DFT results

compound  symmetry  method  result
α-tungsten(VI) oxide  P4/nmm  BLYP  cell volume 117.2 Å³; number of atoms in the cell 8
triclinic Rh4Co6NiRu intermetallic  P-1  SevenNet-l3i5 (machine-learned potential)  cell volume 148.8 Å³; number of atoms in the cell 12
triclinic gallium tin vanadium oxide (GaSnVO5)  P-1  r2SCAN+U  cell volume 207.5 Å³; number of formula units Z 2
tetragonal cesium calcium palladium fluoride (Cs2CaPdF6)  I4/mmm  r2SCAN  cell volume 379.8 Å³; number of formula units Z 2; volume per atom 18.99 Å³
rock-salt AgF  Fm-3m  PBE+D3(BJ)  cell volume 121.4 Å³; number of atoms in the cell 8; volume per atom 15.18 Å³
tetragonal titanium niobium antimonide (Ti2NbSb)  P4/mmm  r2SCAN  cell volume (Z = 1) 72.43 Å³; volume per atom 18.11 Å³
cubic STO  -  LAK  cell volume (5 atoms) 61.24 Å³; volume per atom 12.25 Å³
monoclinic cesium aluminum gallium hydride (Cs4AlGa3H8)  Cm  PBEsol  cell volume 700.1 Å³; number of formula units Z 2; volume per atom 21.88 Å³
rhombohedral YLiSTe  R-3m  r2SCAN  cell volume (hexagonal axes) 602.8 Å³; number of formula units Z 6
orthorhombic ordered Ta0.25Nb0.75Sb  Pmm2  MACE-MPA-0+D3(BJ) (machine-learned potential)  cell volume 166.7 Å³; number of atoms in the cell 8; volume per atom 20.84 Å³
CeVO4  I41/amd  r2SCAN+rVV10  cell volume (24 atoms) 348.5 Å³
orthorhombic TaMo4 intermetallic  Fmmm  PBE  cell volume 324.8 Å³; number of atoms in the cell 20
orthorhombic lanthanum magnesium platinum selenide (La2MgPtSe5)  Pnma  r2SCAN+rVV10  cell volume 846.7 Å³; number of formula units Z 4
tetragonal neptunium iron germanide (NpFe2Ge2)  I4/mmm  LDA  cell volume (Z = 2) 149.4 Å³; volume per atom 14.94 Å³
triclinic NaFeAs2O7  P-1  r2SCAN+U  cell volume (Z = 4) 585.2 Å³; volume per atom 13.30 Å³
HgV2O6  C2/m  r2SCAN+D4  cell volume (18 atoms) 219.4 Å³
hexagonal PdCu6Ga intermetallic  P-6m2  r2SCAN  cell volume 98.24 Å³; number of atoms in the cell 8
tetragonal Ta4VMo intermetallic  I4/mmm  MACE-MPA-0 (machine-learned potential)  cell volume 409.9 Å³; number of formula units Z 4
Sr2Au2In  C2/c  r2SCAN  cell volume (Z = 4) 552.2 Å³
B1 lanthanum nitride  -  HSE06  cell volume (8 atoms) 147.8 Å³
monoclinic V5S8 (pentavanadium octasulfide)  C2/m  r2SCAN  cell volume 452.1 Å³; number of atoms in the cell 26
orthorhombic SrSn intermetallic  Cmcm  SG4  cell volume 270.5 Å³; number of formula units Z 4
orthorhombic TiVCu intermetallic  Cmmm  r2SCAN  cell volume (12 atoms) 165.9 Å³
rhombohedral lanthanum nickel aluminum germanide (LaNiAl4Ge2)  R-3m  optPBE-vdW  cell volume (hexagonal axes) 478.5 Å³; number of formula units Z 3